DFT results

Crystal	Space group	Theory	Result
trigonal Bi<sub>2</sub>SrS<sub>6</sub>	P-31m	DFT-HSE06	unit cell volume (9 atoms) 251.8 Å³
cubic AuW<sub>3</sub>	Pm-3n	EAM (force field)	volume of the conventional unit cell 136.5 Å³; number of formula units Z 2
cubic IrTeCl	P2<sub>1</sub>3	r2SCAN+D4	conventional cell volume 250.0 Å³; number of atoms in the cell 12
yuanjiangite (SnAu)	-	PET-MAD-S 1.6 (machine-learned potential)	volume of the unit cell (Z = 2) 91.90 Å³
hexagonal InCo<sub>5</sub>	P-62m	DFT-r2SCAN	cell volume V (6 atoms) 74.22 Å³
orthorhombic InSc<sub>3</sub>O<sub>4</sub>Cl<sub>2</sub>Br<sub>2</sub>	Fmm2	rVV10	unit cell volume 957.2 Å³; number of atoms in the cell 48; volume per atom 19.94 Å³
NiRhCu2	C2/m	DFT-r2SCAN	volume of the conventional unit cell (Z = 2) 95.12 Å³
RuRh2In2Ga	I4/mmm	optB88-vdW	unit cell volume (Z = 4) 389.4 Å³
orthorhombic ZrLi<sub>2</sub>Rb<sub>2</sub>Te<sub>4</sub>	C222	DFT-HSE06	conventional cell volume (18 atoms) 659.6 Å³
orthorhombic AlGaCdSc	Pmmm	DFT-r2SCAN	volume of the unit cell (Z = 1) 73.48 Å³; volume per atom 18.37 Å³
monoclinic PbBa<sub>2</sub>Li<sub>4</sub>O<sub>6</sub>	P2<sub>1</sub>/m	DFT-r2SCAN	unit-cell volume 358.8 Å³; number of formula units Z 2
tetragonal NiCuPd<sub>4</sub>Co<sub>2</sub>Fe<sub>8</sub>	I4/mmm	DFT-PBEsol	unit cell volume 386.8 Å³; number of formula units Z 2
rhombohedral As<sub>3</sub>Se<sub>2</sub>	R-3m	PET-OMat-S (machine-learned potential)	volume of the conventional unit cell (hexagonal axes, 15 atoms) 338.2 Å³
In4As3P	Cm	DFT-r2SCAN	unit cell volume 444.6 Å³; number of atoms in the cell 16
triclinic Pd<sub>4</sub>As<sub>2</sub>Se<sub>7</sub>	P1	DFT-r2SCAN	unit-cell volume (Z = 1) 354.9 Å³; volume per atom 27.30 Å³
cubic ZnMg<sub>3</sub>O<sub>4</sub>	Pm-3m	SCAN	cell volume (8 atoms) 74.54 Å³
tetragonal Ni<sub>2</sub>SiGe	P4/mmm	DFT (LDA)	unit cell volume 46.22 Å³; number of formula units Z 1
Be3PAs	Pmm2	DFT-r2SCAN	volume of the conventional unit cell 69.53 Å³; number of formula units Z 1
tetragonal ZrTiHf<sub>2</sub>O<sub>8</sub>	I-4	MACE-MPA-0 (machine-learned potential)	volume of the unit cell 269.5 Å³; number of atoms in the cell 24
tetragonal Zr<sub>4</sub>SiTe<sub>2</sub>	I4/mcm	DFT-PBE	unit-cell volume 628.0 Å³; number of atoms in the cell 28; volume per atom 22.43 Å³
tetragonal Al<sub>2</sub>HgTe<sub>4</sub>	I-4	rev-vdW-DF2	volume of the conventional unit cell (Z = 2) 454.9 Å³
tetragonal Pt<sub>2</sub>ZrMgSr	I-4m2	DFT-r2SCAN	conventional cell volume 227.0 Å³; number of formula units Z 2
Pb3MgS3Se	R3m	PET-MAD-S 1.6 (machine-learned potential)	cell volume V (hexagonal axes) 601.0 Å³; number of formula units Z 3
B1 yttrium nitride	-	PET-MAD-S 1.6 (machine-learned potential)	unit cell volume (Z = 4) 118.2 Å³